First-principles data

Al2SSe2 [Cc, monoclinic] by PBEsol (remark: without LO-TO splitting) -> highest zone-center phonon 482 cm⁻¹
chalcopyrite AgAlSe2 [I-42d, tetragonal], point defect Sr(Ag), under the most favorable growth conditions for the defect by r²SCAN with HSE06 band edges (remark: further charges may be stable) -> formation energy with Fermi level at valence band top (charge +1) 0.25 eV, formation energy with Fermi level at valence band top (charge 0) 2.52 eV
KInTe2 [I4/mcm] by r²SCAN+rVV10 -> shear modulus 14.0 GPa, Young's modulus 34.5 GPa, Poisson ratio 0.23, density 5.01 g/cm³, hydrostatic bulk modulus 21.3 GPa, universal anisotropy index 0.34
BiLa5Sn2 [I4/mcm, tetragonal] by r2SCAN (remark: metallic, and in good metals electrons carry most of the heat) -> bulk over shear modulus 1.72, longitudinal sound speed 3.33 km/s, transverse sound speed 1.90 km/s, mean sound speed 2.11 km/s, Debye temperature 194 K, minimum lattice thermal conductivity 0.38 W/(m K)
H9PSi3 [P21/c, monoclinic] by r²SCAN+rVV10 -> electron mass (at 18° from the normal to the bc plane) 0.95 m_e, electron mass (along b) 1.6 m_e, electron mass (at 18° from c) 3.2 m_e
Ca5O6Sr [C2/m, monoclinic], point defect La(Ca), Wyckoff site 4h, x = 0, y = 0.17, z = 0.5 by r²SCAN with HSE06 band edges -> transition level above valence band (+1/0) 5.16 eV, transition level below conduction band (+1/0) 0.03 eV
AtBr4Tl [C2/c, monoclinic] by r²SCAN+rVV10 -> mean Bader basin volume (Tl) 19.8 Å³, mean Bader basin volume (At) 48.1 Å³, mean Bader basin volume (Br) 37.1 Å³
LiNO2·H2O [P21/c, monoclinic] by r²SCAN and r²SCAN+rVV10 -> electronic permittivity 2.20, ionic permittivity 1.80, refractive index 1.48, birefringence 0.196, reflectance below the gap 0.038, electronic polarisability 4.68 Å³ per formula unit
EuHfS3 [Pnma, orthorhombic], temperature: 600 K by r2SCAN -> frequency below which heat is carried in 100 nm grains (50%) 53 cm-1, frequency below which heat is carried in 100 nm grains (90%) 137 cm-1
Fe3Al [Fm-3m] by PBEsol -> lattice constant a 5.661 Å; vs observed: a = 5.792 Å (BiF3 type (D03))
CMgSc2Sn [P4/mmm, tetragonal] by r2SCAN -> shear modulus 83.7 GPa, Young's modulus 196 GPa, Poisson ratio 0.17, density 4.50 g/cm³, hydrostatic bulk modulus 98.0 GPa, universal anisotropy index 0.03
C15 LaMg2 [Fd-3m, cubic] by PBEsol -> density 3.80 g/cm³, energy above competing phases 10 meV/atom, states at Fermi level 0.89 per eV per atom; vs observed: density = 3.677 g/cm³